Simulation summary

[r2SCAN+rVV10 with HSE06 band edges] P-3m1 Rb2PtC2(10-10) on F-43m InP(100): ΔEv (Rb2PtC2 relative to InP) = 1.27 eV, ΔEc (Rb2PtC2 relative to InP) = 1.38 eV
[r2SCAN+rVV10 with HSE06 band edges] Fm-3m ZrO2(111) on P-421m BaSe3(100): ΔEv (ZrO2 relative to BaSe3) = -2.27 eV, ΔEc (ZrO2 relative to BaSe3) = 0.86 eV